First-principles data

Compound & Space group & System & Theory & Result \\
\hline
rhombohedral In$_{2}$Ti$_{5}$N$_{3}$ & R-3m & - & DFT-r2SCAN & r2SCAN resistivity of a square wire of width 8 nm at 300 K, including any spin-orbit correction 73.0 μΩ·cm; r2SCAN Drude scattering time τ of electrons at 300 K, including any SOC correction 9.9 fs; ρ$_{ph}$(77 K) from Ziman's formula (r2SCAN, with any SOC correction) 4.49 μΩ·cm; Drude plasma frequency from r2SCAN, SOC-corrected where applicable 2.88 eV; r2SCAN phonon-limited temperature coefficient of resistivity α at 300 K with any correction for spin-orbit coupling 0.440 % per K; r2SCAN electrical resistivity anisotropy ratio (max/min, including any SOC correction) 1.35 \\
monoclinic SrBiBS$_{4}$ & C2/m & biaxially strained by +2.4% in the (100) plane, cell otherwise fixed & DD-r2SCANH & calculated direct band gap 3.252 eV \\